DFT results

Hf2Fe3Pt [P63/mmc] was studied in r2SCAN, where its NN Fe–Fe separation equals 2.39 angstrom, its closest Fe–Pt contact distance equals 2.58 angstrom and its closest Hf–Pt contact distance equals 2.94 angstrom.
Within r2SCAN, Ta2Ru3 [I4/mmm] is found to have a closest Ta–Ru contact distance of 2.59 angstrom.
NaEu(SeO4)2 [P-1] was studied in r2SCAN, where its closest Se–O contact distance equals 1.62 angstrom, its closest Na–O contact distance equals 2.34 angstrom and its closest Eu–O contact distance equals 2.37 angstrom.
Within r2SCAN, Ag3Ti3S8 [R-3m] is found to have a closest Ti–S contact distance of 2.42 angstrom and a closest Ag–S contact distance of 2.47 angstrom.
Cs2TiNb6O18 [P-3m1] was studied in r2SCAN, where its closest Nb–O contact distance equals 1.84 angstrom, its closest Ti–O contact distance equals 1.95 angstrom and its closest Cs–O contact distance equals 3.30 angstrom.
tolbachite (CuCl2) [C2/m] was studied in r2SCAN+rVV10, where its closest Cu–Cl contact distance equals 2.28 angstrom.
Bi2MgS4 [Fd-3m] was studied in r2SCAN+rVV10, where its closest Mg–S contact distance equals 2.48 angstrom and its closest Bi–S contact distance equals 2.81 angstrom.
BaLaCuSeS2 [Cmcm] was studied in r2SCAN+rVV10, where its closest Cu–S contact distance equals 2.33 angstrom, its closest Cu–Se contact distance equals 2.55 angstrom, its closest La–S contact distance equals 2.89 angstrom and its closest Ba–S contact distance equals 3.21 angstrom.
saltonseaite (K3NaMnCl6) [R-3c] was studied in r2SCAN+U+rVV10, where its closest Mn–Cl contact distance equals 2.54 angstrom, its closest Na–Cl contact distance equals 2.81 angstrom and its closest K–Cl contact distance equals 3.16 angstrom.
Li2Mn(CO3)(SO4) [P21/m] was studied in r2SCAN+U, where its closest C–O contact distance equals 1.27 angstrom, its closest S–O contact distance equals 1.47 angstrom, its closest Li–O contact distance equals 1.99 angstrom and its closest Mn–O contact distance equals 2.13 angstrom.
Ni6AlAs [P4/mmm] was studied in r2SCAN, where its closest Ni–Al contact distance equals 2.49 angstrom, its closest Ni–As contact distance equals 2.49 angstrom and its NN Ni–Ni separation equals 2.49 angstrom.
Within r2SCAN, Y5Ni2Ag [I4/mcm] is found to have a NN Ni–Ni separation of 2.73 angstrom, a closest Y–Ni contact distance of 2.85 angstrom and a closest Y–Ag contact distance of 3.24 angstrom.
SrPdZrS3 [P21/m] was studied in r2SCAN, where its closest Pd–S contact distance equals 2.44 angstrom, its closest Zr–S contact distance equals 2.50 angstrom and its closest Sr–S contact distance equals 2.98 angstrom.
Y5Ag4Zn [P4/mmm] was studied in r2SCAN, where its closest Y–Zn contact distance equals 3.10 angstrom and its closest Y–Ag contact distance equals 3.13 angstrom.
PuVCl5 [P21/m] was studied in r2SCAN+U+rVV10, where its closest V–Cl contact distance equals 2.49 angstrom and its closest Pu–Cl contact distance equals 2.69 angstrom.
Within r2SCAN+U, TaVO4 [P21/c] is found to have a closest Ta–O contact distance of 1.97 angstrom and a closest V–O contact distance of 2.01 angstrom.
NaGaCl3 [P21/m] was studied in r2SCAN+rVV10, where its closest Ga–Cl contact distance equals 2.24 angstrom and its closest Na–Cl contact distance equals 2.75 angstrom.
V6Mn5Ni [Immm] was studied in r2SCAN, where its closest V–Mn contact distance equals 2.54 angstrom and its closest V–Ni contact distance equals 2.56 angstrom.
ScMg2Au2Zn2 [R-3m] was studied in r2SCAN, where its closest Au–Zn contact distance equals 2.60 angstrom, its closest Mg–Au contact distance equals 2.77 angstrom and its closest Sc–Mg contact distance equals 2.89 angstrom.
Within r2SCAN, pyrochlore samarium zirconate is found to have a closest Zr–O contact distance of 2.09 angstrom and a closest Sm–O contact distance of 2.30 angstrom.
PuCoSbH [P3m1] was studied in r2SCAN, where its closest Co–H contact distance equals 1.62 angstrom, its closest Pu–H contact distance equals 2.50 angstrom and its closest Co–Sb contact distance equals 2.54 angstrom.
LiPdGeO4 [Imma] was studied in r2SCAN, where its closest Ge–O contact distance equals 1.91 angstrom, its closest Li–O contact distance equals 2.02 angstrom and its closest Pd–O contact distance equals 2.03 angstrom.
Within r2SCAN, Sc5Ag4Au [P4/mmm] is found to have a closest Sc–Au contact distance of 2.93 angstrom and a closest Sc–Ag contact distance of 2.95 angstrom.
CaRuB4 [Pbam] was studied in r2SCAN, where its NN B–B separation equals 1.72 angstrom, its closest Ru–B contact distance equals 2.28 angstrom and its closest Ca–B contact distance equals 2.63 angstrom.
Within r2SCAN, SrPt2In [Pmma] is found to have a closest Pt–In contact distance of 2.69 angstrom, a NN Pt–Pt separation of 2.78 angstrom and a closest Sr–Pt contact distance of 3.03 angstrom.
Within r2SCAN, Y2O2S (yttrium oxysulphide) [P63/mmc] is found to have a closest Y–O contact distance of 2.26 angstrom and a closest Y–S contact distance of 2.89 angstrom.
Within r2SCAN, Sr2Pd4Sb3 [Cmce] is found to have a closest Pd–Sb contact distance of 2.74 angstrom and a closest Sr–Pd contact distance of 3.06 angstrom.
Within r2SCAN, CaFe2Si2 [I4/mmm] is found to have a closest Fe–Si contact distance of 2.37 angstrom and a closest Ca–Si contact distance of 3.03 angstrom.
Within r2SCAN+rVV10, FrMgI3 [P63/mmc] is found to have a closest Mg–I contact distance of 2.92 angstrom and a closest Fr–I contact distance of 4.11 angstrom.
Within r2SCAN, VMoCr2 [F-43m] is found to have a closest Mo–Cr contact distance of 2.60 angstrom, a closest V–Cr contact distance of 2.60 angstrom and a closest V–Mo contact distance of 2.60 angstrom.
CaNiGe [P21/c] was studied in r2SCAN, where its closest Ni–Ge contact distance equals 2.28 angstrom and its closest Ca–Ni contact distance equals 2.82 angstrom.
Li2EuGeO4 [I-42m] was studied in r2SCAN, where its closest Ge–O contact distance equals 1.77 angstrom, its closest Li–O contact distance equals 2.01 angstrom and its closest Eu–O contact distance equals 2.49 angstrom.